Within r²SCAN+U, Mn$_7$CuLa$_8$O$_{24}$ (space group P4/mmm, No. 123) is found to have a N_5d(E$_F$) of La in states/(eV·La atom) of 0.002, a N_4f(E$_F$) of La in states/(eV·La atom) of 0.002, a N_3d(E$_F$) of Cu in states/(eV·Cu atom) of 0.31, a N_3d(E$_F$) of Mn in states/(eV·Mn atom) of 0.20 and a N_2p(E$_F$) of O in states/(eV·O atom) of 0.047.
ScAgFr$_2$F$_6$ (space group Fm-3m, No. 225) was studied in r²SCAN shifted to the HSE06 gap, where its refractive index in the long-wavelength limit equals 1.61, its electronic dielectric constant equals 2.59, its real part of the complex refractive index at 589 nm equals 1.62, its ν$_d$ equals 72, its energy at which direct absorption first reaches 1 per micrometre equals 6.36 eV and its calculated optical absorption onset relative to E$_g$ equals 0.81 eV.
Pu$_2$LaRb$_3$Se$_6$ (space group C2/m, No. 12) was studied in r²SCAN+rVV10, where its calculated E$_{gap}$ equals 0.69 eV.
Within r²SCAN+rVV10, Ga$_2$ZnTe$_2$Se$_2$ (space group P1, No. 1) is found to have an rms displacement of Zn along the a axis at 298 K of 0.117 Å, a r.m.s. amplitude of vibration of zinc parallel to the b axis at 298 K of 0.116 Å, a Zn c-axis RMS displacement at 298 K of 0.117 Å, an rms displacement of Ga along the a axis at 298 K of 0.109 Å, a r.m.s. amplitude of vibration of gallium parallel to the b axis at 298 K of 0.109 Å and a Ga c-axis RMS displacement at 298 K of 0.104 Å.
C$_{24}$H$_{28}$N$_2$O$_4$ (space group C2/c, No. 15) (at 1 GPa) was studied in HSE06+D3(BJ), where its electron effective mass equals 1.48 m0.
Ga$_4$Pt$_2$Y$_3$ (space group C2/m, No. 12) was studied in DFT (r2SCAN), where its lattice parameter a equals 10.60 Å, its cell parameter along the b axis equals 4.359 Å, its c-axis lattice parameter equals 8.438 Å, its D$_{calc}$ equals 8.619 g/cm3, its mean distance to the closest neighbouring atom equals 2.685 Å and its β (conventional cell) equals 112.4 °.
Within r²SCAN+U, MnP4O12 (space group C2/c) is found to have an average QTAIM charge of Mn of 2.15 e, an average QTAIM charge of P of 3.87 e and an average QTAIM charge of O of -1.47 e.
Within DFT (r2SCAN), Sr2Zn(OH)6 (space group P21/c) is found to have a position of the strongest Raman peak of 3584 cm⁻¹, a % of total integrated Raman intensity in the dominant peak of 26, a Raman scattering efficiency of the most intense mode of 95 ×10⁻⁹ per cm per sr, a total Raman scattering efficiency S of 360 ×10⁻⁹ per cm per sr and a ⟨ε$_∞$⟩ of 2.96.
Within r²SCAN+rVV10, C10H13ClN4O (space group Cc) is found to have an average volume per atom of 8.9 Å^3/atom.
Within DFT (r2SCAN), Pt$_2$YCaP$_2$ (space group P-3m1, No. 164) is found to have an average volume of calcium atoms by Bader partitioning of 13.2 Å3, an average volume of yttrium atoms by Bader partitioning of 14.3 Å3, an average volume of platinum atoms by Bader partitioning of 24.4 Å3 and an average volume of phosphorus atoms by Bader partitioning of 20.2 Å3.
Within DFT (r2SCAN), BC8 Si is found to have a formation energy per atom of 0.19 eV/atom.
Within r²SCAN + SOC, conduction electrons in TaTl$_3$Se$_4$ (space group I-43m, No. 217) is found to have a thermopower at 600 K for a doping level of 1e+18 cm⁻³ of -642 μV K⁻¹, a thermopower at 600 K for a doping level of 1e+19 cm⁻³ of -445 μV K⁻¹, a thermopower at 600 K for a doping level of 1e+20 cm⁻³ of -260 μV K⁻¹ and a thermopower at 600 K for a doping level of 1e+21 cm⁻³ of -124 μV K⁻¹.
AlMoTiHf (space group P4mm, No. 99) was studied in DFT (r2SCAN), where its intensity reflection coefficient at 450 nm equals 54 %, its intensity reflection coefficient at 550 nm equals 55 %, its intensity reflection coefficient at 633 nm equals 53 % and its intensity reflection coefficient at 650 nm equals 52 %.
The (110) surface of Co2PtNi2 (space group I4/mmm) (3.6 Å film) was studied in hybrid DFT (HSE06) (remark: doubtful: it includes the strain energy of another functional's geometry), where its surface energy σ equals 1.47 J/m2.
Within r²SCAN+rVV10, Pm-3m ScPt3(100) on P-4m2 InGaSb2(001) [zincblende (100)] is found to have a shortest interatomic distance across the interface of 2.54 Å and an interface dipole (ID) of 1.03 eV.
Within hybrid DFT (HSE06), neutral gold on the ruthenium site (site 2 of 3) in Ga$_6$AuRu$_5$ (space group Immm, No. 71) (24-atom cell) is found to have a density of states within about 0.4 eV of the Fermi energy of 0.171 states/eV per atom.
Within r²SCAN+rVV10 with HSE06 band edges, S vacancy in Sr4Se3S (space group R-3m) (remark: further charges may be stable) is found to have a ZPL position for electron capture by a center of charge +2 of 1.85 eV and a mean phonon energy ħω for electron capture at q = +2 of 19 meV.
Within r²SCAN with HSE06 band edges, a fluorine self-interstitial in AgBaSF (space group P4/nmm, No. 129) (in the growth that favours it most) (remark: further charges may be stable) is found to have a defect formation energy at the valence band maximum (q = +1) of 2.47 eV, a defect formation energy at the valence band maximum (q = 0) of 1.52 eV and a defect formation energy at the valence band maximum (q = -1) of 2.32 eV.
Within r²SCAN with HSE06 band edges, a lithium substitutional on strontium in Sr$_2$BaO$_3$ (space group P-3m1, No. 164) (remark: further charges may be stable) is found to have a ZPL position for electron capture by a center of charge 0 of 3.16 eV, a Franck–Condon relaxation energy on electron trapping by the 0 charge state of 0.91 eV, a mean phonon energy ħω for electron capture at q = 0 of 39 meV, a S (Huang–Rhys, lower bound) for e⁻ capture at q = 0 of 23.3, a classical ΔE$_b$ for nonradiative electron capture at charge 0 of 1.40 eV and a vertical emission energy for radiative electron capture by the 0 state of 2.25 eV.
A neutral barium-site vacancy in CrBa$_2$O$_4$ (space group Pnma, No. 62) (site 4c at 0.35 0.25 0.93, Ba-rich) was studied in r²SCAN+U, where its total magnetic moment change ΔM equals 0.0 μ_B.
Within PET-MAD-S 1.6 (machine-learned potential), BeMgSi$_2$As$_4$ (space group I-4, No. 82) is found to have a softest optical mode frequency at q = 0 (negative if unstable) of 101.5 cm⁻¹, a Tr(κ$_L$)/3 at 300 K of 35.80 W/m·K, a κ$_L$ (⊥ c, 300 K) of 36.75 W/m·K, a c-axis phonon thermal conductivity κ$_{ph}$ at T = 300 K of 33.90 W/m·K and a mean κ$_{lat}$ of the monoisotopic crystal at T = 300 K of 36.14 W/m·K.
Within r²SCAN0, TaCl5 (space group C2/m) is found to have a calculated E$_{gap}$ of 5.04 eV.
Y8As3PS3 (space group R-3m) was studied in DFT (r2SCAN), where its imaginary part of the interband dielectric function at 3 eV equals 6.0 and its imaginary part of the interband dielectric function at 5 eV equals 7.3.
WBrCl$_3$ (space group P-1, No. 2) was studied in r²SCAN+U+rVV10, where its electron effective mass along [010] equals 1.3 m0 and its effective electron mass at 20° to the a direction equals 46 m0.